Calculated properties

Task: estimate the PBEsol result for CaInSn [P63/mmc, No. 194].
Answer: unit cell volume (6 atoms) 156.8 Å³

Q: What does r²SCAN give for KCa2TaO5 [Immm, No. 71]?
A: The unit cell volume is 258.4 Å³ and the number of formula units Z is 2.